When Fr3Al2H9 in P63/mmc is calculated with DFT-r2SCAN, the EFG tensor eigenvalue V_zz for Al is 1.07 ×10²¹ V/m², the η of the EFG at Al is 0.00, the absolute value of eQV_zz/h at the aluminum nucleus is 3.80 MHz and the highest nuclear quadrupole resonance frequency of aluminum is 1.14 MHz. We ran r2SCAN+rVV10 with HSE06 band edges on a Tl antisite on the S site in LiSTl in P4/nmm, no. 129 (remark: further charges may be stable) and found that its zero-phonon transition energy for hole capture by the q = +2 defect is 0.93 eV, its reorganization energy for hole capture by the q = +2 defect is 0.31 eV, its avg. phonon energy (h⁺ capture at q = +2) is 26 meV, its crossing-point barrier for nonradiative multiphonon hole capture by the center in charge state +2 is 0.30 eV, its luminescence peak if a centre of charge +2 captures a hole radiatively is 0.61 eV and its luminescence band width at 300 K for capture of a hole by the defect with charge +2 is 0.31 eV. When MoSi2-type Zr2Pd in I4/mmm is calculated with DFT-r2SCAN, the pressure dependence ∂ν_i/∂P of the highest-frequency vibration is 3.0 cm-1/GPa, the −d ln ω_max/d ln V is 1.70, the min. Grüneisen γ (modes ≥ 50 cm-1) is 1.4 and the B is 129 GPa. We ran DFT-HSE06 on AlB3P3Sb in Cm, no. 8 and found that its lowest zone-center optical phonon frequency (negative if imaginary) is 121.8 cm-1. We ran r2SCAN+rVV10 on the 121Sb Mössbauer spectrum of P2SbY4 in Cmcm, no. 63 and found that its Sb Mössbauer shift δ (w.r.t. InSb) is 1.56 mm/s, its quadrupolar coupling constant at the Sb nucleus is 5.18 mm/s, its EFG tensor eigenvalue V_zz for Sb is -11.8 ×10²¹ V/m² and its η of the EFG at Sb is 0.80. When In3LaMgRu in Pmma, no. 51 is calculated with DFT-r2SCAN, the real dielectric function ε_1(633 nm) is 2.1 and the ε_2 at 633 nm is 25. When CaS4Y3 in I4/mmm, no. 139 is calculated with DFT-r2SCAN, the CIE 1976 lightness is 85, the a* is -5, the colour coordinate b* is 70 and the colour coordinate C* (CIELAB) is 70. We ran r2SCAN shifted to the HSE06 gap + spin-orbit coupling on Bi2K3S6Sc in C2/m, no. 12 and found that its n(0) is 2.69, its high-frequency dielectric constant is 7.25, its index of refraction at 589 nm is 3.17, its zero-frequency electronic birefringence Δn(0) is 0.349, its optical anisotropy Δn (589 nm) is 0.667 and its direct absorption onset at α = 1 μm⁻¹ is 2.34 eV. When AlGaMgSe4 in I-4, no. 82 is calculated with r2SCAN and r2SCAN+rVV10, the high-frequency dielectric constant is 5.47, the lattice contribution to the permittivity ε_latt is 2.65, the real part of the refractive index is 2.34, the birefringence δ is 0.047, the sub-gap reflectivity R is 0.161 and the α_el is 25.1 Å³ per formula unit. When La3Pt8Rh in R-3m, no. 166 is calculated with DFT-r2SCAN, the EFG tensor eigenvalue V_zz for Rh is -8.17 ×10²¹ V/m² and the η of the EFG at Rh is 0.00. We ran DFT-HSE06 on a H interstitial in CdCsH5Rb2 in I4/mcm, no. 140 and found that its (-1/+1) charge transition level above the VBM is 2.60 eV and its (-1/+1) charge transition level below the CBM is 1.18 eV. We ran r2SCAN + spin-orbit coupling on electrons in orthorhombic O12W3Y2 and found that its thermoelectric power (TEP) at 300 K with doping of 1e+18 per cubic centimetre is -605 uV/K, its thermoelectric power (TEP) at 300 K with doping of 1e+19 per cubic centimetre is -407 uV/K and its thermoelectric power (TEP) at 300 K with doping of 1e+20 per cubic centimetre is -210 uV/K. We ran DFT-r2SCAN on HfN2TeTh in I-4m2, no. 119 and found that its formation energy from the elements is -1.83 eV/atom. When Cl6Li2Ti in R-3, no. 148 is calculated with r2SCAN+rVV10, the formation energy from the elements is -2.00 eV/atom. We ran HSE06 + spin-orbit coupling on 3R-MoTe2 in R3m, no. 160 and found that its undoped thermopower S at 600 K with relaxation time inversely proportional to the DOS is -362 uV/K and its undoped thermopower S at 900 K with relaxation time inversely proportional to the DOS is -134 uV/K. When AuCoCu in P3m1, no. 156 ((11-20)-plane biaxial strain: +3%, cell clamped out of plane) is calculated with EAM (force field), the lowest zone-center optical phonon frequency (negative if imaginary) is 60.77 cm-1. When CrF4Na2 in P2_1/c, no. 14 is calculated with r2SCAN+U, the bandgap pressure coefficient α_P is 8.5 meV/GPa, the calculated bandgap volume deformation potential α_V is -0.42 eV, the calculated change in the smallest direct energy gap per unit volumetric strain is -0.17 eV, the fractional change in magnetic moment per fractional change in volume is 0.02 and the hydrostatic bulk modulus is 49.5 GPa. We ran DFT-r2SCAN on HfMnTi4 in C2/m, no. 12 and found that its DOS at E_F with SOC is 0.71 per eV per atom and its E_coh (SOC) is 4.66 eV/atom. We ran DFT-r2SCAN on AcNa3O3 in Pm-3m, no. 221 and found that its average partial charge on sodium by Bader partitioning is 0.84 e, its average partial charge on actinium by Bader partitioning is 2.16 e and its average partial charge on oxygen by Bader partitioning is -1.56 e. We ran r2SCAN + spin-orbit coupling on holes in AuGeP in C2, no. 5 (remark: The undoped crystal's own electrons and holes change the coefficient by 10 μV/K or more up to 10¹⁸ per cm³ at 600 K and up to 10¹⁹ at 900 K, and the second set's often at heavier doping and lower temperature too. Those values hang on the gap, and on giving electrons and holes the same relaxation time. r2SCAN usually makes a gap too narrow. HSE06 gives these bands a gap of 0.57 eV) and found that its thermoelectric power (TEP) at 300 K with doping of 1e+18 per cubic centimetre is 460 uV/K, its thermoelectric power (TEP) at 300 K with doping of 1e+19 per cubic centimetre is 270 uV/K, its thermoelectric power (TEP) at 300 K with doping of 1e+20 per cubic centimetre is 129 uV/K and its thermoelectric power (TEP) at 300 K with doping of 1e+21 per cubic centimetre is 44 uV/K. We ran r2SCAN+SOC on epsilon1-Cu3Ge in Pmmn (remark: doubtful: it includes the strain energy of another functional's geometry) and found that its formation energy from the elements is 0.02 eV/atom. We ran DFT-HSE06 on AgBr4Cl in P-1, no. 2 and found that its calculated energy gap is 2.26 eV. When RhSn2 in I4/mcm (+2% biaxial strain in the (110) plane) is calculated with DFT-r2SCAN, the mean density of states in a window of roughly ±0.2 eV centred on E_F is 0.397 states/eV per atom, the E_strained − E_unstrained is 9.337 meV/atom and the average in-plane stress (tensile positive) is 3.901 GPa. We ran r2SCAN+rVV10 shifted to the HSE06 gap on CsSb in P2_12_12_1, no. 19 and found that its calculated optical absorption onset relative to E_g is 0.08 eV, its direct-transition absorption coefficient α(589 nm) is 11 per μm and its η_max of an ideal 0.5 μm thick solar cell (direct transitions only) is 30.1 %. We ran DFT-r2SCAN on ClDyO3Se in Pnma, no. 62 and found that its high-frequency dielectric constant is 3.19, its lattice contribution to the permittivity ε_latt is 5.14, its real part of the refractive index is 1.79, its birefringence δ is 0.100, its sub-gap reflectivity R is 0.080 and its α_el is 11.2 Å³ per formula unit. When Ni3Pt4Rh in I4/mmm, no. 139 is calculated with DFT-r2SCAN, the calculated energy gap is 0.00 eV. We ran DFT-HSE06 on Cs2KNpO5 in Immm, no. 71 and found that its calculated energy gap is 3.04 eV. When O6PbTiW in P-31c, no. 163 is calculated with DFT-HSE06, the calculated energy gap is 2.84 eV. We ran r2SCAN+rVV10 on Te6TiV2 in P-1, no. 2 and found that its DOS at E_F is 0.32 per eV per atom. When MoRhCu2 in P4/mmm is calculated with DFT-PBEsol, the lowest zone-center optical phonon frequency (negative if imaginary) is 131.7 cm-1. When C2H8N4O4Se in P-1, no. 2 is calculated with r2SCAN+rVV10 shifted to the HSE06 gap, the n(0) is 1.68, the high-frequency dielectric constant is 2.83, the index of refraction at 589 nm is 1.71, the zero-frequency electronic birefringence Δn(0) is 0.236, the optical anisotropy Δn (589 nm) is 0.251 and the V_d is 42. When InGaTe2 in R3m (temperature: 600, bands: hse06, doping: 19) is calculated with Boltzmann transport at a constant relaxation time (r2SCAN's bands fitted to HSE06's, with spin-orbit coupling), the Seebeck coefficient at 600 K and an electron concentration of 10¹⁹ cm⁻³ in the constant relaxation time approximation is -402 uV/K, the conductivity effective mass m*_c for 10¹⁹ cm⁻³ n-type doping at 600 K is 0.30 m_0, the n-type complexity factor N_v*K* at 600 K and n = 10¹⁹ cm⁻³ is 7.3, the (S²σ)_max for electron doping (CRTA, τ = 10 fs, T = 600 K) is 50.0 μW/(cm K²), the maximum n-type power factor along the best axis at 600 K (τ = 10 fs) is 61.3 μW/(cm K²) and the n-type power factor anisotropy at 600 K (best-axis peak over worst-axis value at the same doping) is 2.2.